Computed values

r2SCAN gives KHoP4O12 [C2/c] a lattice vibrational entropy at 50 K of 29 J/(mol K), a lattice vibrational entropy at 100 K of 88 J/(mol K), a lattice vibrational entropy at 200 K of 209 J/(mol K), a lattice vibrational entropy at 298 K of 311 J/(mol K), a lattice vibrational entropy at 600 K of 549 J/(mol K) and a lattice vibrational entropy at 1000 K of 754 J/(mol K).

r2SCAN predicts that Au1 Ca2 Pd1 [P4/mmm] has a lowest q = 0 optical phonon frequency ν_opt (minus sign if imaginary) of 30.62 cm^-1, an average linear CTE at 300 K of 19.79 ppm/K, an average Grüneisen parameter at 300 K of 1.919, a constant-pressure heat capacity (Cp) at 300 K of 101.16 J/(mol K) and an entropy at 298.15 K of 181.44 J/(mol K).

r2SCAN predicts that WFe3 [Fm-3m] has an energy above hull (E_hull) of 118 meV/atom, a cohesive energy of 5.37 eV per atom, a density of states at the Fermi energy of 0.62 per eV per atom, a Sommerfeld parameter γ from the bare DOS at EF of 5.88 mJ/(mol K²), a D_calc of 11.63 g/cc and a formation energy E_f calculated with spin–orbit coupling (SOC) of 0.124 eV per atom.

r2SCAN gives O4 Pb1 Zr1 [I41md] a molar heat capacity at constant volume at 50 K of 21.6 J/(mol K), a molar heat capacity at constant volume at 100 K of 54.0 J/(mol K), a molar heat capacity at constant volume at 200 K of 97.8 J/(mol K), a molar heat capacity at constant volume at 298 K of 120.0 J/(mol K), a molar heat capacity at constant volume at 600 K of 140.4 J/(mol K) and a molar heat capacity at constant volume at 1000 K of 146.4 J/(mol K).

r2SCAN predicts that B2 H8 Pu1 [R-3m] has an energy above hull (E_hull) of 48 meV/atom, a cohesive energy of 3.41 eV per atom, a density of states at the Fermi energy of 0.019 per eV per atom, a Sommerfeld parameter γ from the bare DOS at EF of 0.4 mJ/(mol K²), a D_calc of 4.92 g/cc and a formation energy E_f calculated with spin–orbit coupling (SOC) of -0.256 eV per atom.

PBEsol+DMFT gives Ge1 La1 Ni2 Sb1 [P4/nmm] a Sommerfeld coefficient γ of 6.810 mJ/(mol K²).

r2SCAN predicts that Ca1 Cu3 Ga2 O12 Ta2 [Pn-3] has a lattice vibrational entropy at 50 K of 18 J/(mol K), a lattice vibrational entropy at 100 K of 82 J/(mol K), a lattice vibrational entropy at 200 K of 240 J/(mol K), a lattice vibrational entropy at 298 K of 378 J/(mol K), a lattice vibrational entropy at 600 K of 678 J/(mol K) and a lattice vibrational entropy at 1000 K of 922 J/(mol K).

PET-MAD, harmonic, at constant volume, on a structure that the potential relaxed and DFT didn't predicts that In1 Ir1 O5 Ti1 [P-1] has a MLIP harmonic CV(298 K) of 150.4 J/(mol K).

r2SCAN gives Ag2 F7 Mg2 [Fd-3m] an energy above hull (E_hull) of 15 meV/atom, a cohesive energy of 4.05 eV per atom, a density of states at the Fermi energy of 0.22 per eV per atom, a Sommerfeld parameter γ from the bare DOS at EF of 5.7 mJ/(mol K²) and a D_calc of 4.88 g/cc.

r²SCAN+rVV10 gives Br1 Cs1 F1 [I4/mmm] a lattice vibrational entropy at 50 K of 27.9 J/(mol K), a lattice vibrational entropy at 100 K of 61.8 J/(mol K), a lattice vibrational entropy at 200 K of 106.5 J/(mol K), a lattice vibrational entropy at 298 K of 135.0 J/(mol K), a lattice vibrational entropy at 600 K of 186.3 J/(mol K) and a lattice vibrational entropy at 1000 K of 224.1 J/(mol K).

r²SCAN+rVV10 predicts that Cd1 Cl5 K2 Li1 [Cmc21] has a molar heat capacity at constant volume at 50 K of 81.0 J/(mol K), a molar heat capacity at constant volume at 100 K of 153.0 J/(mol K), a molar heat capacity at constant volume at 200 K of 198.9 J/(mol K), a molar heat capacity at constant volume at 298 K of 211.5 J/(mol K), a molar heat capacity at constant volume at 600 K of 221.4 J/(mol K) and a molar heat capacity at constant volume at 1000 K of 223.2 J/(mol K).

r²SCAN+rVV10 gives Bi5 Sr8 Te1 [I-4] an energy above hull (E_hull) of 11 meV/atom, a cohesive energy of 3.45 eV per atom, a density of states at the Fermi energy of 0.51 per eV per atom, a Sommerfeld parameter γ from the bare DOS at EF of 16.8 mJ/(mol K²), a D_calc of 6.08 g/cc and a formation energy E_f calculated with spin–orbit coupling (SOC) of -1.256 eV per atom.

r²SCAN+rVV10 predicts that Sb1 Se3 Te4 Y8 [R-3m] has an energy above hull (E_hull) of 40 meV/atom, a cohesive energy of 5.21 eV per atom, a density of states at the Fermi energy of 0.43 per eV per atom, a Sommerfeld parameter γ from the bare DOS at EF of 16.2 mJ/(mol K²), a D_calc of 6.05 g/cc and a formation energy E_f calculated with spin–orbit coupling (SOC) of -1.724 eV per atom.

r²SCAN+rVV10 predicts that Ba1 Bi2 Ga2 [I4/mmm] has an energy above hull (E_hull) of 101 meV/atom, a cohesive energy of 3.11 eV per atom, a density of states at the Fermi energy of 0.30 per eV per atom, a Sommerfeld parameter γ from the bare DOS at EF of 3.50 mJ/(mol K²), a D_calc of 7.91 g/cc and a formation energy E_f calculated with spin–orbit coupling (SOC) of -0.427 eV per atom.

r2SCAN gives K1 Rh4 S8 [C2/m] an energy above hull (E_hull) of 0.0 meV/atom, a cohesive energy of 4.26 eV per atom, a density of states at the Fermi energy of 0.50 per eV per atom, a Sommerfeld parameter γ from the bare DOS at EF of 15.3 mJ/(mol K²) and a D_calc of 4.96 g/cc.

r2SCAN predicts that B4 Ti3 W3 [Amm2] has an energy above hull (E_hull) of 48 meV/atom, a cohesive energy of 6.93 eV per atom, a density of states at the Fermi energy of 0.31 per eV per atom, a Sommerfeld parameter γ from the bare DOS at EF of 7.3 mJ/(mol K²), a D_calc of 10.85 g/cc and a formation energy E_f calculated with spin–orbit coupling (SOC) of -0.644 eV per atom.

r2SCAN predicts that ScPt2Si3 [C2/m] has an energy above hull (E_hull) of 39 meV/atom, a cohesive energy of 5.74 eV per atom, a density of states at the Fermi energy of 0.39 per eV per atom, a Sommerfeld parameter γ from the bare DOS at EF of 5.46 mJ/(mol K²), a D_calc of 8.78 g/cc and a formation energy E_f calculated with spin–orbit coupling (SOC) of -0.830 eV per atom.

PBEsol+DMFT predicts that Co1 Nb2 Si2(010) [C2/m] (3.7 Å thick film) has a Sommerfeld coefficient γ of 12.530 mJ/(mol K²).

r2SCAN gives amorphous Fe55P19Co18B8 (remark: a learned potential made the glass) a vibrational entropy at 300 K of 3.16 k_B per atom and a phonon zero-point energy of 45.4 meV/atom.

r2SCAN gives Ti2PbC MAX phase an energy above hull (E_hull) of 0.0 meV/atom, a cohesive energy of 5.63 eV per atom, a density of states at the Fermi energy of 0.51 per eV per atom, a Sommerfeld parameter γ from the bare DOS at EF of 4.84 mJ/(mol K²), a D_calc of 8.39 g/cc and a formation energy E_f calculated with spin–orbit coupling (SOC) of -0.686 eV per atom. Experiment gives Ti2PbC (P63/mmc) a density of 8.55 g/cm³ (theoretical density from lattice parameters).

r2SCAN gives Cu2 Mg1 O4 [R3m] a lattice vibrational entropy at 50 K of 4.2 J/(mol K), a lattice vibrational entropy at 100 K of 21.7 J/(mol K), a lattice vibrational entropy at 200 K of 71.4 J/(mol K), a lattice vibrational entropy at 298 K of 119.0 J/(mol K), a lattice vibrational entropy at 600 K of 224.7 J/(mol K) and a lattice vibrational entropy at 1000 K of 309.4 J/(mol K).

r2SCAN predicts that Mg2 P2 Pd5 [P4/mmm] has an energy above hull (E_hull) of 0.0 meV/atom, a cohesive energy of 4.09 eV per atom, a density of states at the Fermi energy of 0.21 per eV per atom, a Sommerfeld parameter γ from the bare DOS at EF of 4.41 mJ/(mol K²) and a D_calc of 7.75 g/cc.

r2SCAN gives Ag1 S8 Zr4 [F-43m] an energy above hull (E_hull) of 19 meV/atom, a cohesive energy of 5.43 eV per atom, a density of states at the Fermi energy of 0.31 per eV per atom, a Sommerfeld parameter γ from the bare DOS at EF of 9.6 mJ/(mol K²) and a D_calc of 4.03 g/cc.

a learned potential, harmonic, at constant volume, without any electrons' part, on a structure that the potential relaxed and DFT didn't gives Fe3 K2 Na2 O16 P4 Sr1 [P21/c] a MLIP harmonic CV(298 K) of 493 J/(mol K).

PBEsol+DMFT predicts that VCr2 [I4/mmm] has a Sommerfeld coefficient γ of 3.795 mJ/(mol K²).

r2SCAN predicts that Ca7Au3 [P63mc] has an energy above hull (E_hull) of 2 meV/atom, a cohesive energy of 3.08 eV per atom, a density of states at the Fermi energy of 0.64 per eV per atom, a Sommerfeld parameter γ from the bare DOS at EF of 15.1 mJ/(mol K²), a D_calc of 4.64 g/cc and a formation energy E_f calculated with spin–orbit coupling (SOC) of -0.601 eV per atom.

r2SCAN predicts that Mg3 Pd4 Sb1 [R-3m] has an energy above hull (E_hull) of 6 meV/atom, a cohesive energy of 3.68 eV per atom, a density of states at the Fermi energy of 0.26 per eV per atom, a Sommerfeld parameter γ from the bare DOS at EF of 4.96 mJ/(mol K²), a D_calc of 7.87 g/cc and a formation energy E_f calculated with spin–orbit coupling (SOC) of -0.667 eV per atom.

r2SCAN predicts that La3 Tl1 [Pm-3m] has an energy above hull (E_hull) of 3 meV/atom, a cohesive energy of 3.79 eV per atom, a density of states at the Fermi energy of 1.13 per eV per atom, a Sommerfeld parameter γ from the bare DOS at EF of 10.68 mJ/(mol K²), a D_calc of 7.88 g/cc and a formation energy E_f calculated with spin–orbit coupling (SOC) of -0.342 eV per atom.

r²SCAN+rVV10 gives amorphous Hf55Ta27Si18 oxide (remark: a learned potential made the glass) a vibrational entropy at 300 K of 2.33 k_B per atom and a phonon zero-point energy of 75.2 meV/atom.

r2SCAN predicts that Cu1 Hf4 Si3 [Pmm2] has an energy above hull (E_hull) of 45 meV/atom, a cohesive energy of 6.14 eV per atom, a density of states at the Fermi energy of 0.48 per eV per atom, a Sommerfeld parameter γ from the bare DOS at EF of 9.04 mJ/(mol K²), a D_calc of 10.51 g/cc and a formation energy E_f calculated with spin–orbit coupling (SOC) of -0.723 eV per atom.

r2SCAN gives La6FeNiIn2 [I4mm] an energy above hull (E_hull) of 124 meV/atom, a cohesive energy of 4.03 eV per atom, a density of states at the Fermi energy of 0.96 per eV per atom, a Sommerfeld parameter γ from the bare DOS at EF of 22.7 mJ/(mol K²) and a D_calc of 6.48 g/cc.

r²SCAN+rVV10 predicts that amorphous Al39Hf37Nb24 oxide (remark: a learned potential made the glass) has a vibrational entropy at 300 K of 2.08 k_B per atom and a phonon zero-point energy of 77.1 meV/atom.